Sr(OH)2·H2O (Pmc2_1), n-type conduction / HSE06 + SOC / maximum power factor divided by relaxation time at 300 K 2.9 ×10¹⁰ W/(m K² s) / maximum power factor divided by relaxation time at 600 K 8.1 ×10¹⁰ W/(m K² s) / maximum power factor divided by relaxation time at 900 K 15 ×10¹⁰ W/(m K² s)
K3VO3 (C2/m) / r2SCAN+U / magnetic moment per atom 0.00 μB per atom
ordered W0.5Mo0.5SSe (Pmn2_1), Ga_W, 1 in 4 / LDA (remark: doubtful: it includes the strain energy of another functional's geometry) / substitution energy E_sub 4.40 eV
LaY3 (Cmcm) / r2SCAN / ⟨V_Bader⟩(La) 37.1 Å^3 / ⟨V_Bader⟩(Y) 33.6 Å^3